When Ac$_2$MgFeO$_6$ (No. 12) is calculated with r2SCAN+U, the energy separation to the next valence band of the same spin is 0.75 eV and the absolute VBM↑–VBM↓ separation is 0.69 eV. When MgIn$_3$ (No. 123) is calculated with DFT-r2SCAN, the interband ε$_2$ at 0.5 eV is 175, the interband ε$_2$ at 0.75 eV is 106, the interband ε$_2$ at 1 eV is 67, the interband ε$_2$ at 1.25 eV is 44, the interband ε$_2$ at 1.5 eV is 30 and the interband ε$_2$ at 2 eV is 14. We ran HSE06+D3(BJ) on TiSnSe$_2$S$_2$ (No. 8) (1:1 superlattice) (remark: doubtful: it includes the strain energy of another functional's geometry) and found that its enthalpy of formation is -0.9 eV per atom. We ran r2SCAN+rVV10 on stannite Ag$_2$CdGeSe$_4$ and found that its average volume per atom is 26 Å3/atom. We ran r2SCAN+rVV10 with HSE06 band edges on P substituting for As in Sr$_3$Si$_2$As$_4$ (No. 15) (Wyckoff position 8f (0.25, 0.2, 0.28), at the chemical potential limit most favorable to the defect) and found that its formation energy at the VBM for charge state 0 is 0.01 eV. When RbSm$_3$F$_{10}$ (No. 225) is calculated with DFT-r2SCAN (remark: 4f levels left out), the convex hull distance ΔE$_{hull}$ is 0.0 meV per atom and the density is 5.77 g/cm³. When a Ga vacancy in β-NaGaO$_2$ is calculated with r2SCAN with HSE06 band edges (remark: further charges may be stable), the triple donor level (3+/2+) above E$_v$ is 0.06 eV, the triple donor level (3+/2+) below E$_c$ is 4.60 eV, the double donor level (2+/1+) above E$_v$ is 0.42 eV, the double donor level (2+/1+) below E$_c$ is 4.23 eV, the donor level (1+/0) above E$_v$ is 2.10 eV and the donor level (1+/0) below E$_c$ is 2.56 eV. We ran derived from diffusion Monte Carlo on cohesion (with LDA's fixed nodes) and from the RPA on formation and cohesion (on r2SCAN's orbitals) on NaSbBrF$_3$ (No. 155) and found that its amount by which the random phase approximation underestimates the cohesive energy is 0.15 eV per atom. When ThMn2Si2 (I4/mmm) is calculated with DFT-r2SCAN, the interband ε$_2$ at 0.5 eV is 43, the interband ε$_2$ at 0.75 eV is 37, the interband ε$_2$ at 1 eV is 23, the interband ε$_2$ at 1.25 eV is 23, the interband ε$_2$ at 1.5 eV is 25 and the interband ε$_2$ at 2 eV is 23. When ordered SrIn$_{0.5}$Al$_{1.5}$ (No. 8) is calculated with DFT-r2SCAN, the spectral reflectance R(λ) at 450 nm is 60 %, the spectral reflectance R(λ) at 550 nm is 62 %, the spectral reflectance R(λ) at 633 nm is 57 % and the spectral reflectance R(λ) at 650 nm is 56 %. We ran r2SCAN+rVV10 on Sr3Bi2 (R-3) (at 600 K) (remark: metallic, and in good metals electrons carry most of the heat; the lattice part leaves out scattering by electrons, so may be too high) and found that its κ$_{ph}$ is 0.53 W/(m·K), its monoisotopic lattice thermal conductivity is 0.53 W/(m·K), its κ$_{lat}$ (grain size 100 nm) is 0.45 W/(m·K), its lattice thermal diffusivity α$_L$ is 0.51 mm²/s, its constant-volume heat capacity is 1.04 MJ/(m³ K) and its C$_v$-weighted anharmonic phonon linewidth as % of frequency is 4.2. When Sr$_5$(O$_2$)(PO$_4$)$_3$ (No. 176) is calculated with DFT-HSE06, the calculated electronic band gap is 0.0 eV.